First-principles data

Q: What does PET-OMat-S (machine-learned potential) give for CoPt2Cu2 [#160]?
A: The unit cell volume (hexagonal axes, Z = 3) is 201.6 Å³ and the volume per atom is 13.44 Å³.

Task: estimate the SevenNet-l3i5 (machine-learned potential) result for ZrAuSiAs [#129].
Answer: conventional cell volume (Z = 2) 144.2 Å³